BaPtRhO6 (P312) / r2SCAN meta-GGA / mean on-site force constant Φii of Ba 69 N/m / mean on-site force constant Φii of Pt 644 N/m / mean on-site force constant Φii of Rh 557 N/m / mean on-site force constant Φii of O 200 N/m
ZrRuSn (P-62m) / r2SCAN meta-GGA / 5p orbital population per Sn atom (occupied states) 2.8 / EF-referenced center of mass of the occupied Sn 5p partial DOS -3.36 eV
Al2Ga3P2Sb3 (R3m) / GGA-PBEsol / ΘD (elastic) 310.1 K
Al3Pd2RhHf3 (P-62m) / r2SCAN meta-GGA / absorption cross section per unit volume of a small sphere in water from 400 to 700 nm 13 μm²/μm³ / absorption cross section per unit volume of a small sphere in water from 700 to 1350 nm 4.5 μm²/μm³